First-principles data

Task: estimate the r2SCAN+U result for V2MnRb2O6Cl2 (space group Iba2).
Answer: largest spin moment within a sphere 4.10 μB and best other order less best altermagnet -9.8 meV per magnetic atom

Q: What does r2SCAN+U give for FeNa4O3 (space group Cc)?
A: The largest spin moment within a sphere is 3.27 μB and the best other order less best altermagnet is -0.5 meV per magnetic atom.

Q: What does r2SCAN+U give for CrCsAs2O7 (space group P2_1/c)?
A: The largest spin moment within a sphere is 2.43 μB and the best other order less best altermagnet is -0.4 meV per magnetic atom.

Q: What does r2SCAN give for V6BaS8 (space group R-3)?
A: The largest spin moment within a sphere is 1.58 μB.